Calculated properties

crystal & space group & functional & result \\
\hline
Pb3ZrTi2O9 & Pm & r2SCAN & cell volume V (15 atoms) 201.7 Å³; volume per atom 13.45 Å³ \\
CoCO3 & R-3c & MS2 & cell volume V (hexagonal axes, 30 atoms) 279.0 Å³ \\
Ba$_2$Ag$_4$InSn$_3$ & P-4m2 & HSE03 & cell volume V 271.0 Å³; number of atoms in the cell 10 \\
Ta$_2$SiO$_7$ & C2 & r²SCAN+rVV10 & cell volume V 239.4 Å³; number of atoms in the cell 20 \\
Nb$_3$Zn$_2$ & I4/mmm & PBEsol & cell volume V (10 atoms) 163.4 Å³ \\
CrPt6Cu & Fm-3m & PET-OMat-S (machine-learned potential) & cell volume V (32 atoms) 470.6 Å³ \\
orthorhombic iridium monosilicide & - & LAK & cell volume V (Z = 4) 114.2 Å³; volume per atom 14.27 Å³ \\
CuGa2Te4 & P-42m & PET-OMAD-S (machine-learned potential) & cell volume V (Z = 1) 198.0 Å³ \\
gallium phosphide (GaP) & P6$_3$/mmc & PET-OMAD-S (machine-learned potential) & cell volume V 66.93 Å³; number of atoms in the cell 4; volume per atom 16.73 Å³ \\
C1b MnPtSb & - & r2SCAN & cell volume V (Z = 4) 239.8 Å³ \\
InGaN$_2$ & P3m1 & r2SCAN & cell volume V 54.26 Å³; number of formula units Z 1; volume per atom 13.57 Å³ \\
D019 Fe3Sn & P63/mmc & r²SCAN+rVV10 & cell volume V (8 atoms) 111.8 Å³; volume per atom 13.97 Å³ \\
Fe4Co3Pd & I4/mmm & PBEsol & cell volume V 185.2 Å³; number of formula units Z 2 \\
TaWRuNi5 & Amm2 & PBEsol & cell volume V (Z = 2) 194.0 Å³; volume per atom 12.12 Å³ \\
LaNiRhSn$_2$ & P4/nmm & PET-OMat-S (machine-learned potential) & cell volume V (10 atoms) 212.1 Å³ \\
La3AuGa5 & P-62m & r2SCAN & cell volume V 209.4 Å³; number of formula units Z 1 \\